Q: What does GGA-PBEsol give for Na2LiTaS4 (P-42m) (+2% uniaxial strain along [100])?
A: The lowest optical phonon at the zone centre (negative if imaginary) is 44.80 cm⁻¹.

Q: What does r²SCAN give for Na2LaInF8 (Pmmm)?
A: The energy above hull is 44 meV/atom, the cohesive energy is 4.70 eV/atom and the density is 4.63 g/cm³.

Q: What does r²SCAN give for CuFrF₄ (P4/mbm, No. 127)?
A: The energy above hull is 0.0 meV/atom, the density is 5.78 g/cm³ and the formation energy with spin-orbit coupling is -2.160 eV/atom.

Q: What does r²SCAN give for RaOsF6 (R-3m)?
A: The mean Bader basin volume (Ra) is 26.5 Å³, the mean Bader basin volume (Os) is 11.8 Å³ and the mean Bader basin volume (F) is 14.4 Å³.

Q: What does r²SCAN give for the (11-20) surface of Al₄GaFe₇ (P-3m1, No. 164)?
A: The work function is 4.63 eV.

Q: What does HSE give for Cu2ZnSiTe3S (Cm)?
A: The theoretical least direct gap is 1.26 eV and the theoretical band gap with spin-orbit coupling is 1.01 eV.

Q: What does r²SCAN with HSE06 band edges give for a V(Sr) center in Ga₂Sr₃O₆ (I4/mmm, No. 139) (reduced coordinates (0, 0, 0.18), position 4e) (remark: further charges may be stable)?
A: The emission width at 300 K (electron capture at charge -1) is 0.56 eV.

Q: What does r²SCAN give for CrBaN₂ (Cmce, No. 64)?
A: The volume is 16.2 Å³/atom.

Task: estimate the r²SCAN result for Ba6SrIr (C2/c).
Answer: elastic constant (C46) 0.6 GPa

Task: estimate the r²SCAN result for Ga₃In₂ (R-3m, No. 166).
Answer: elastic constant (C11) 58.6 GPa, elastic constant (C12) 44.0 GPa, elastic constant (C13) 45.9 GPa, elastic constant (C33) 52.1 GPa, elastic constant (C44) 1.8 GPa and elastic constant (C14) 1.0 GPa

Task: estimate the HSE result for Nᵢ-P(N) in α-gallium nitride (remark: P_N–N_i(+5) has rearranged away from the named sites; P_N–N_i(+5) may not be converged; the host may rearrange around P_N–N_i(+5); shallow levels aren't counted).
Answer: highest stable charge 5 e

Q: What does r²SCAN+rVV10 give for TeSe₂ (C2/m, No. 12)?
A: The theoretical band gap is 0.82 eV.